AgInP₂Se₆ (P3̄1c), As dopant on a Se site (AsSe), Δμ at the growth limit of lowest defect ΔH_f by r2SCAN+rVV10 with HSE06 band edges => defect formation enthalpy with the Fermi energy at midgap 0.91 eV
Fe₃Al₂Si₃ (P1̄), Fe vacancy (VFe), 2i site at (0.36, 0.03, 0.23), under the growth conditions most favorable for the defect by r2SCAN with HSE06 band edges => defect formation enthalpy with the Fermi energy at midgap 1.12 eV
rock-salt calcium selenide, As dopant on a Se site (AsSe), Δμ at the growth limit of lowest defect ΔH_f by r2SCAN+rVV10 with HSE06 band edges => defect formation enthalpy with the Fermi energy at midgap 0.60 eV
Rb₂AgNbS₄ (Fddd), W dopant on a Nb site (WNb), Δμ at the growth limit of lowest defect ΔH_f by r2SCAN+rVV10 with HSE06 band edges => defect formation enthalpy with the Fermi energy at midgap 0.82 eV
wolframite-type ScNbO4 (P2/c), Zr on Sc's site, in the growth that favours it most by r2SCAN with HSE06 band edges (remark: further charges may be stable) => defect formation enthalpy with the Fermi energy at midgap -1.36 eV
Aurivillius-phase calcium bismuth tantalate (Cmc2₁), interstitial H atom (Hᵢ), Δμ at the growth limit of lowest defect ΔH_f by r2SCAN with HSE06 band edges => defect formation enthalpy with the Fermi energy at midgap 0.22 eV
PtTeSe₄ (C2/m), Co dopant on a Te site (CoTe), Δμ at the growth limit of lowest defect ΔH_f by r2SCAN+rVV10 with HSE06 band edges => defect formation enthalpy with the Fermi energy at midgap -0.04 eV
T2-MgAl₂C₂, Be dopant on an Al site (BeAl), Δμ at the growth limit of lowest defect ΔH_f by r2SCAN with HSE06 band edges => defect formation enthalpy with the Fermi energy at midgap 0.49 eV
PtN₂S₂ (C2/m), O dopant on a N site (ON), equilibrated with the crystal's decomposition phases by r2SCAN+rVV10 with HSE06 band edges => defect formation enthalpy with the Fermi energy at midgap 2.34 eV
Al2TeSe2 (I41md), Si on Al's site, in the growth that favours it most by r2SCAN+rVV10 with HSE06 band edges (remark: further charges may be stable) => defect formation enthalpy with the Fermi energy at midgap 1.15 eV
SnGeS₃ (P2₁/c), S antisite on the Ge site (SGe), Δμ at the growth limit of lowest defect ΔH_f by r2SCAN+rVV10 with HSE06 band edges => defect formation enthalpy with the Fermi energy at midgap 2.41 eV
C₄H₆AgN₃ (I4̄2d), N vacancy (VN), position 8d, fractional coordinates 0.02, 0.25, 0.12, host decomposition products as chemical reservoirs by r2SCAN+rVV10 with HSE06 band edges => defect formation enthalpy with the Fermi energy at midgap 4.17 eV
strontium hexafluorozirconate (SrZrF₆) (Cmme), F vacancy (VF), 16o position (0.19, 0.13, 0.74), in the growth limit where the defect forms most readily by r2SCAN with HSE06 band edges => defect formation enthalpy with the Fermi energy at midgap -1.60 eV
MgCd₄S₅ (R3m), interstitial H atom (Hᵢ), Δμ at the growth limit of lowest defect ΔH_f by r2SCAN+rVV10 with HSE06 band edges => defect formation enthalpy with the Fermi energy at midgap 1.40 eV
YAuS₂ (R3̄m), P dopant on a S site (PS), Δμ at the growth limit of lowest defect ΔH_f by r2SCAN+rVV10 with HSE06 band edges => defect formation enthalpy with the Fermi energy at midgap 2.96 eV
BaNbSbO6 (P-31c), K on Ba's site, in the growth that favours it most by r2SCAN with HSE06 band edges => defect formation enthalpy with the Fermi energy at midgap 0.98 eV
Al2CS (P-4m2), C vacancy, in the growth that favours it most by r2SCAN with HSE06 band edges (remark: further charges may be stable) => defect formation enthalpy with the Fermi energy at midgap 0.61 eV
aluminum nitride (AlN), Mg dopant on an Al site (MgAl), Δμ at the growth limit of lowest defect ΔH_f by r2SCAN with HSE06 band edges (remark: further charges may be stable) => defect formation enthalpy with the Fermi energy at midgap 0.45 eV
AgBi₂Se₃Cl (P2₁/m), Bi antisite on the Ag site (BiAg), Δμ at the growth limit of lowest defect ΔH_f by r2SCAN+rVV10 with HSE06 band edges (remark: further charges may be stable) => defect formation enthalpy with the Fermi energy at midgap 0.00 eV
Ba₂Mg₃F₁₀ (C2/m), K dopant on a Ba site (KBa), 4i site at (0.11, 0, 0.72), under the growth conditions most favorable for the defect by r2SCAN with HSE06 band edges (remark: further charges may be stable) => defect formation enthalpy with the Fermi energy at midgap -1.61 eV
AcSF (P4/nmm), Ac self-interstitial (Acᵢ), Δμ at the growth limit of lowest defect ΔH_f by r2SCAN with HSE06 band edges (remark: further charges may be stable) => defect formation enthalpy with the Fermi energy at midgap 2.64 eV
cubic dysprosium oxide, Y dopant on a Dy site (YDy), Wyckoff 8a (0, 0, 0), at the chemical potential limit that most favors the defect by r2SCAN with HSE06 band edges => defect formation enthalpy with the Fermi energy at midgap -0.06 eV
Ba₄TiSb₄ (P4₂/nmc), Sm dopant on a Ba site (SmBa), Δμ at the growth limit of lowest defect ΔH_f by r2SCAN+rVV10 with HSE06 band edges => defect formation enthalpy with the Fermi energy at midgap 0.86 eV
SrLuCuS₃ (Cmcm), Mg dopant on a Cu site (MgCu), Δμ at the growth limit of lowest defect ΔH_f by r2SCAN with HSE06 band edges => defect formation enthalpy with the Fermi energy at midgap 0.90 eV